Simulation summary

formula  space group  method  shear modulus [GPa]  Young's modulus [GPa]  Poisson ratio  density [g/cm³]  hydrostatic bulk modulus [GPa]  universal anisotropy index
Hf1 Sc2 Zn1  P4/mmm, #123  r²SCAN  48.7  121  0.25  6.62  80.1  0.81